At the HISS level, O<sub>2</sub>Si (space group C2, No. 5) shows a unit-cell volume (Z = 8) of 375.7 Å³ and a volume per atom of 15.65 Å³.

At the r2SCAN level, Ti2Ni4AlGe (space group P4/mmm) shows a volume of the unit cell of 99.36 Å³ and a number of atoms in the cell of 8.

According to r2SCAN, C<sub>4</sub>NVW<sub>4</sub> (space group P3m1, No. 156) has a conventional cell volume of 201.8 Å³ and a number of formula units Z of 2.

According to PBEsol, Al<sub>6</sub>MoW (space group C2/m, No. 12) has a unit cell volume of 239.0 Å³, a number of formula units Z of 2 and a volume per atom of 14.94 Å³.

According to r2SCAN, CNb (space group P-6m2, No. 187) has a unit cell volume (2 atoms) of 23.20 Å³.

According to r²SCAN+rVV10, Sn2OI2 (space group Ibam) has a cell volume V (Z = 4) of 644.4 Å³ and a volume per atom of 32.22 Å³.

At the PET-MAD-S 1.6 (machine-learned potential) level, TiRhAuSn (space group F-43m) shows a cell volume (Z = 4) of 271.0 Å³.

At the SCAN+rVV10 level, Pd2HoSi2 (space group I4/mmm, tetragonal) shows a unit cell volume of 164.7 Å³ and a number of formula units Z of 2.

At the r2SCAN level, LiO<sub>6</sub>V<sub>3</sub> (space group R3, No. 146) shows a unit cell volume (hexagonal axes) of 286.5 Å³ and a number of formula units Z of 3.

According to PET-OMAD-S (machine-learned potential), MgZnInAl2 (space group I4mm) has a volume of the conventional unit cell of 199.1 Å³, a number of formula units Z of 2 and a volume per atom of 19.91 Å³.

At the rSCAN level, GePd<sub>6</sub>Si<sub>2</sub> (space group P-6, No. 174) shows a cell volume (9 atoms) of 130.0 Å³.

According to PBEsol, CaPb<sub>2</sub>Te<sub>3</sub> (space group C2/m, No. 12) has a unit-cell volume (Z = 4) of 790.6 Å³.

According to r2SCAN, BeAg2SnTe4 (space group I-4) has a conventional cell volume (16 atoms) of 485.2 Å³.

At the PET-OMat-S (machine-learned potential) level, Ag<sub>2</sub>GeLaSn (space group I4mm, No. 107) shows a unit-cell volume (10 atoms) of 231.5 Å³ and a volume per atom of 23.15 Å³.

According to PBEsol, Ag<sub>3</sub>Ti<sub>2</sub> (space group I4/mmm, No. 139) has a cell volume of 166.1 Å³ and a number of atoms in the cell of 10.

According to PBEsol, wurtzite InN (space group P6<sub>3</sub>mc, No. 186) has a cell volume V (4 atoms) of 61.91 Å³ and a volume per atom of 15.48 Å³.

According to PBEsol, CdSnHg2Se4 (space group Pmmm) has a unit cell volume of 187.8 Å³ and a number of formula units Z of 1.

At the r²SCAN+rVV10 level, TiCoNiAl5 (space group I4mm) shows a volume of the unit cell (16 atoms) of 215.7 Å³ and a volume per atom of 13.48 Å³.

According to r2SCAN, AsB<sub>2</sub>In<sub>2</sub>P<sub>3</sub> (space group P3m1, No. 156) has a cell volume (Z = 1) of 147.5 Å³.

According to r2SCAN, PPtSc (space group P6<sub>3</sub>mc, No. 186) has a unit-cell volume (Z = 2) of 101.7 Å³.

According to PBE, GaSbTe<sub>3</sub> (space group Immm, No. 71) has a unit cell volume (20 atoms) of 602.5 Å³.

At the r2SCAN level, O<sub>5</sub>TcY<sub>2</sub> (space group C2/m, No. 12) shows a unit cell volume (32 atoms) of 422.4 Å³.

According to PBEsol, La2NiO4 (space group Cmce) (remark: doubtful: it relaxed to a cell whose proportions differ from the given one's by over 8%) has a unit-cell volume of 362.4 Å³ and a number of formula units Z of 4.

At the r²SCAN+U level, CuK<sub>6</sub>O<sub>8</sub>Si<sub>2</sub> (space group P-1, No. 2) shows a cell volume V (Z = 1) of 288.0 Å³ and a volume per atom of 16.94 Å³.

According to r2SCAN, Ba<sub>3</sub>NaNd<sub>3</sub>O<sub>20</sub>Si<sub>6</sub> (space group Ama2, No. 40) has a unit-cell volume of 2017 Å³ and a number of atoms in the cell of 132.

At the SevenNet-l3i5 (machine-learned potential) level, MgTiO3 (space group P-1) shows a cell volume V of 146.8 Å³ and a number of atoms in the cell of 10.

According to SevenNet-0 (machine-learned potential), Ca<sub>2</sub>Pt<sub>4</sub>Si<sub>3</sub>Ta (space group P-4m2, No. 115) has a volume of the conventional unit cell of 181.3 Å³ and a number of atoms in the cell of 10.

According to r2SCAN, Na3PS4 (space group Pmn21) has a cell volume V of 413.0 Å³, a number of formula units Z of 2 and a volume per atom of 25.81 Å³.

According to HSE06, ordered In<sub>0.8</sub>Ga<sub>0.2</sub>P (space group I-4, No. 82) has a cell volume V of 489.9 Å³ and a number of atoms in the cell of 20.

At the PBEsol level, Hf<sub>2</sub>LaNaO<sub>6</sub> (space group Amm2, No. 38) shows a unit cell volume of 269.8 Å³ and a number of atoms in the cell of 20.

At the PBEsol level, FINa (space group I4/mmm, No. 139) shows a unit cell volume (Z = 4) of 282.7 Å³.

According to PET-OMat-S (machine-learned potential), Cl<sub>6</sub>Cs<sub>2</sub>Ta (space group I4/mmm, No. 139) has a cell volume of 602.0 Å³ and a number of atoms in the cell of 18.